According to DFT-r2SCAN, MoW3 in No. 10 has a relative increase in electrical resistivity with temperature at 300 K of 0.37 % per K, a 77 K resistivity of 0.66 μΩ cm, a ρ_wire (8 nm, 300 K, best of three axes) of 11 μΩ cm, an electronic mean free path λ at T = 300 K weighted by contribution to the current of 17 nm, a Drude relaxation time at 300 K of 16 fs and an electronic thermal conductivity κe at 300 K estimated using the Wiedemann-Franz law of 140 W/m·K. According to PBEsol + spin-orbit coupling, L12 Ir3Zr in No. 221 has a relative increase in electrical resistivity with temperature at 300 K of 0.36 % per K, a 77 K resistivity of 1.8 μΩ cm, a ρ_wire (8 nm, 300 K, best of three axes) of 23 μΩ cm, an electronic mean free path λ at T = 300 K weighted by contribution to the current of 9.2 nm, a Drude relaxation time at 300 K of 13 fs and an electronic thermal conductivity κe at 300 K estimated using the Wiedemann-Franz law of 63 W/m·K. At the DFT-r2SCAN level, niobium diboride (NbB2) in No. 141 shows a relative increase in electrical resistivity with temperature at 300 K of 0.46 % per K, a 77 K resistivity of 0.73 μΩ cm, a ρ_wire (8 nm, 300 K, best of three axes) of 16 μΩ cm, an electronic mean free path λ at T = 300 K weighted by contribution to the current of 7.1 nm, a Drude relaxation time at 300 K of 7.7 fs and an electronic thermal conductivity κe at 300 K estimated using the Wiedemann-Franz law of 78 W/m·K. At the DFT-r2SCAN level, cubic dititanium carbide shows a relative increase in electrical resistivity with temperature at 300 K of 0.45 % per K, a 77 K resistivity of 1.9 μΩ cm, a ρ_wire (8 nm, 300 K, best of three axes) of 48 μΩ cm, an electronic mean free path λ at T = 300 K weighted by contribution to the current of 9.5 nm, a Drude relaxation time at 300 K of 24 fs and an electronic thermal conductivity κe at 300 K estimated using the Wiedemann-Franz law of 27 W/m·K.